First-principles data

SiSn (space group Cm, No. 8) / DFT-PBEsol / a-axis length 10.37 Å / b-axis length 10.66 Å / cell parameter along the c axis 3.051 Å / mass per unit volume 5.779 g cm⁻³ / average nearest-neighbor distance 2.611 Å / conventional unit-cell parameter β 90.00 degrees
In$_6$GaBi$_2$ intermetallic (space group C2/m, No. 12) / DFT-r2SCAN / a-axis length 11.15 Å / b-axis length 5.583 Å / cell parameter along the c axis 9.613 Å / mass per unit volume 7.901 g cm⁻³ / average nearest-neighbor distance 3.118 Å / conventional unit-cell parameter β 124.3 degrees